{"formula": "ferroelectric LiTaO3", "sg": "R3c", "xc": "PBE", "conventional cell volume (hexagonal axes, 30 atoms) [Å³]": 325.3}
{"formula": "ω-Ta", "sg": "P6/mmm, hexagonal", "xc": "PET-MAD-S 1.6 (machine-learned potential)", "conventional cell volume [Å³]": 54.72, "number of atoms in the cell": 3}
{"formula": "B2 ThTe", "xc": "r²SCAN+rVV10", "conventional cell volume (2 atoms) [Å³]": 57.16}
{"formula": "Cu2MgSiTeSe3", "sg": "Pmn21", "xc": "HSE06", "conventional cell volume [Å³]": 377.9, "number of atoms in the cell": 16}
{"formula": "hexagonal TiAuAl", "sg": "P6_3/mmc, hexagonal", "xc": "PBEsol", "conventional cell volume [Å³]": 95.55, "number of formula units Z": 2}
{"formula": "hexagonal Ba2GaGe3", "sg": "P-6m2, hexagonal", "xc": "r²SCAN", "conventional cell volume [Å³]": 167.9, "number of formula units Z": 1, "volume per atom [Å³]": 27.98}
{"formula": "Cd2OS", "sg": "Cm", "xc": "r²SCAN", "conventional cell volume (Z = 4) [Å³]": 321.6}
{"formula": "monoclinic KBeVTe3", "sg": "P2_1/m, monoclinic", "xc": "r²SCAN+rVV10", "conventional cell volume [Å³]": 339.7, "number of atoms in the cell": 12}
{"formula": "tetragonal Pb4HgS5", "sg": "I4, tetragonal", "xc": "PBEsol", "conventional cell volume (20 atoms) [Å³]": 494.3}
{"formula": "orthorhombic Mg6PdCu2", "sg": "Immm, orthorhombic", "xc": "r²SCAN", "conventional cell volume [Å³]": 645.8, "number of atoms in the cell": 36}
{"formula": "tetragonal Zr2TiIr3Bi3", "sg": "I-4m2, tetragonal", "xc": "r²SCAN", "conventional cell volume [Å³]": 390.8, "number of atoms in the cell": 18}
{"formula": "trigonal LaTiSbO6", "sg": "P312, trigonal", "xc": "PBE", "conventional cell volume [Å³]": 125.5, "number of formula units Z": 1}
{"formula": "tetragonal Ni2CuZn4", "sg": "I4/mmm, tetragonal", "xc": "r²SCAN+rVV10", "conventional cell volume (14 atoms) [Å³]": 181.4}
{"formula": "tetragonal ZrTaC2", "sg": "P4mm, tetragonal", "xc": "PBEsol", "conventional cell volume [Å³]": 141.0, "number of formula units Z": 3}
{"formula": "cubic AlN", "sg": "F-43m, cubic", "xc": "LAK", "conventional cell volume [Å³]": 84.00, "number of atoms in the cell": 8}
{"formula": "tetragonal Ag2Sb2TeSe3", "sg": "I4/mmm, tetragonal", "xc": "SevenNet-l3i5 (machine-learned potential)", "conventional cell volume [Å³]": 402.4, "number of formula units Z": 2, "volume per atom [Å³]": 25.15}
{"formula": "orthorhombic In3BP4", "sg": "Amm2, orthorhombic", "xc": "SCAN+rVV10", "conventional cell volume [Å³]": 345.2, "number of formula units Z": 2}
{"formula": "tetragonal In4PbBi3", "sg": "I4/mcm, tetragonal", "xc": "r²SCAN", "conventional cell volume [Å³]": 953.0, "number of atoms in the cell": 32, "volume per atom [Å³]": 29.78}
{"formula": "trigonal LiRhSe2", "sg": "P-3m1, trigonal", "xc": "N12", "conventional cell volume [Å³]": 69.87, "number of formula units Z": 1, "volume per atom [Å³]": 17.47}
{"formula": "hexagonal SmCrGe3", "sg": "P6_3/mmc, hexagonal", "xc": "PBE", "conventional cell volume (10 atoms) [Å³]": 185.5, "volume per atom [Å³]": 18.55}
{"formula": "orthorhombic AgAlSTe", "sg": "I2_12_12_1, orthorhombic", "xc": "PBEsol", "conventional cell volume [Å³]": 398.2, "number of atoms in the cell": 16, "volume per atom [Å³]": 24.89}
{"formula": "PbGeSi4N8", "sg": "Pm", "xc": "r²SCAN", "conventional cell volume (Z = 1) [Å³]": 164.3}
{"formula": "HfMoSi", "sg": "Fmmm", "xc": "HSE06", "conventional cell volume (Z = 8) [Å³]": 385.2}
{"formula": "Y3MgN", "sg": "Pm-3m", "xc": "r²SCAN", "conventional cell volume (5 atoms) [Å³]": 116.2}